Calculated properties

formula	space group	theory	remark	result
a-As₁₃Se₄₈Te₃₉	-	r2SCAN+rVV10	a learned potential made the glass	density 5.03 g/cm³
film of AuSn(0001) on AgGaTe₂(101)	-	r2SCAN+rVV10	-	shortest distance across 2.42 Å; interface dipole -0.642 eV
triclinic ordered Sn₀.₈Si₀.₂	#2	r²SCAN	-	magnetic moment 0.00 μB/atom
hexagonal Zn₆La₂Ge₃	#189	r²SCAN	-	electrons per atom (filled shells, La 5d) 2.6; band centre from the Fermi level (filled shells, La 5d) -2.92 eV; electrons per atom (filled shells, La 4f) 0.2; band centre from the Fermi level (filled shells, La 4f) -2.02 eV; electrons per atom (filled shells, Zn 3d) 10; band centre from the Fermi level (filled shells, Zn 3d) -8.02 eV
(110) γ-CuBr surface	-	r2SCAN+rVV10	-	surface energy 0.20 J/m2
hexagonal AuScSi	#187	r²SCAN	-	mean phonon frequency (Sc) 201 cm-1; mean phonon frequency (Au) 98 cm-1; mean phonon frequency (Si) 283 cm-1
Zn2GeO4	Pnma	r²SCAN	-	magnetic moment 0.00 μB/atom
tetragonal MgCsAs	#129	r²SCAN	-	band edge's slope at 300 K (conduction edge at a fixed lattice) -0.03 meV/K; band edge's zero point shift (conduction edge at a fixed lattice) -23 meV; band edge's shift at 300 K (conduction edge at a fixed lattice) -26 meV